Formula	Symmetry	Functional	Distance to the next valence band [eV]
Cd2 F7 K2 Tl1	I4/mmm	r²SCAN	0.00
C20H12N2O8	P-1	r²SCAN+rVV10	0.28
Cu2 O2 S2 Sr2 Zn1	I4/mmm	r²SCAN	1.22
Br1 Cd1 I1	P3m1	r²SCAN+rVV10	0.00
silver monofluoride	P6_3/mmc	r²SCAN	0.02
F6 Pb1 Rb2 Sr1	Fm-3m	r²SCAN	2.28
Pm1 Se3 Tl3	P2_1/m	r²SCAN+rVV10	0.16
SrBe3O4	P-62c	r²SCAN	0.00
C8H10F3N3O3	P-1	r²SCAN+rVV10	0.19
TlSc(SO4)2	P-3m1	r²SCAN	0.00
Br5 Cl1 In6	Immm	r²SCAN+rVV10	0.48
Ba1 Be2 Cd1 Cl8	R-3	r²SCAN	0.00
C17H9Cl2NO3Zn	P-1	r²SCAN+rVV10	0.07
Ag1 Bi1 S4 Sr2	P2/m	r²SCAN+rVV10	0.19
C26H48N2O4	P-1	r²SCAN+rVV10	0.02
At1 Cl4 K1	I4/mcm	r²SCAN+rVV10	0.00